Computed values

Calculations on MgSe (R3m) with HSE yield a calculated smallest direct gap of 3.654 eV. In experiments on MgSe (zincblende, F-43m), the band gap is 4.0 eV.
With PBE0, we obtain for YBr₂Cl (P1) a calculated smallest direct gap of 6.110 eV.
Calculations on GaSiIO₆ (P312) with GW (G0W0 from r²SCAN) yield a calculated smallest direct gap of 2.731 eV.
With revM11, we obtain for TaK₃SeTe₃ (R3m) (-1% [0001] uniaxial strain) a calculated smallest direct gap of 6.294 eV.
Calculations on HgZnCaF₆ (Imm2) with r²SCAN yield a calculated smallest direct gap of 3.342 eV.
With DD-r²SCANH+SOC, we obtain for CaSe2 (C2/c) a calculated smallest direct gap of 1.333 eV.
Calculations on VNbO₅ (Ama2) (+1.2% (001) biaxial strain) with mBEEF yield a calculated smallest direct gap of 2.433 eV.
With HISS, we obtain for a (101̄1)-oriented film of AlP₃ (around 10 Å in thickness) a calculated smallest direct gap of 1.659 eV.
Calculations on Tl₂HSeBr (P2₁/m) (-1.2% (001) biaxial strain) with M05-2X yield a calculated smallest direct gap of 4.534 eV.
With DD-r²SCANH, we obtain for C8H5ClN4 (P-1) (+1% biaxial strain in the (001) plane) a calculated smallest direct gap of 5.431 eV.
With GW (G0W0 from r²SCAN), we obtain for CsYIn2I4Br2 (P1) (+1% uniaxial strain along [001]) a calculated smallest direct gap of 4.026 eV.
Calculations on FeNbP (F4̄3m) with r²SCAN yield a calculated smallest direct gap of 1.473 eV.
With r²SCAN, we obtain for RbY2TlSe4 (P-6m2) (+2% biaxial strain in the (11-20) plane, other dimensions held) a calculated smallest direct gap of 2.998 eV.
Calculations on TiHf₂GeO₈ (Cmm2) with HSE03 yield a calculated smallest direct gap of 3.499 eV.
With DD-r²SCANH, we obtain for CaRb₂F₂I₂ (I4/mmm) a calculated smallest direct gap of 6.710 eV.
With rVV10, we obtain for SnZnP₂ (P4̄m2) a calculated smallest direct gap of 0.522 eV. In experiments on SnZnP2 (I-42d), the band gap is 1.66 eV (298 K, direct).
With HSE, we obtain for AgYSeS (P3m1) (-0.5% (0001) biaxial strain) a calculated smallest direct gap of 2.675 eV.
Calculations on Pb₂ZnS₃ (Immm) with HSE yield a calculated smallest direct gap of 1.677 eV.
Calculations on AlIn₄PAs₄ (R3m) (-2% [112̄0] uniaxial strain) with PBEsol0 yield a calculated smallest direct gap of 1.509 eV, an energy relative to the unstrained cell of 3.093 meV/atom and a uniaxial stress, positive in tension of -1.924 GPa.
With TPSSh, we obtain for In₂AgCuSe₂Te₂ (P1) (applied [010]–[100] shear of +0.75%) a calculated smallest direct gap of 0.620 eV.
Calculations on Ag₂Te (Cmcm) with HSEsol yield a calculated smallest direct gap of 0.924 eV.
Calculations on TiZr₂S₂Se₄ (P3m1) with HSE yield a calculated smallest direct gap of 0.727 eV.
Calculations on ordered AlP₀.₅Sb₀.₅ (Pmc2₁) (-1.2% [001] uniaxial strain) with HSE yield a calculated smallest direct gap of 1.455 eV.
Calculations on Lu₂SSe₂ (Immm) (-1% [001] uniaxial strain) with HSE yield a calculated smallest direct gap of 2.316 eV.
Calculations on MgCaSbI (R3̄m) with r²SCAN+D3(BJ) yield a calculated smallest direct gap of 2.616 eV.
With r²SCAN, we obtain for ThLaN₂I (P2₁/m) (at p = 2 GPa) a calculated smallest direct gap of 2.568 eV.
With HISS, we obtain for a 2D sheet of ordered WS₁.₅Te₀.₅ (P2/m) (layer count 3) a calculated smallest direct gap of 1.985 eV and a hole mass (harmonic mean over directions) of 0.768 m_e.
Calculations on Ga₂S₃ (Imm2) with HSE03 yield a calculated smallest direct gap of 2.531 eV. Measurements on Ga2S3 (Cc) find a band gap of 3.2 eV.
With GGA-PBEsol, we obtain for TaLaCa₂O₆ (R3̄) (+1.6% (0001) biaxial strain) a calculated smallest direct gap of 3.763 eV.
Calculations on a 2D sheet of As₂S₂Se (P2₁/c) (1 layer thick) with HSE06+D3 yield a calculated smallest direct gap of 2.999 eV and a hole mass (harmonic mean over directions) of 1.220 m_e.
With DD-RSH-CAM, we obtain for ScAsS₃Se (P1) (constrained to the GaAsS₃Se lattice) a calculated smallest direct gap of 2.774 eV.
Calculations on ordered Ge₀.₇₅Si₀.₂₅ (P4̄m2) with GGA-PBEsol yield a calculated smallest direct gap of 0.563 eV.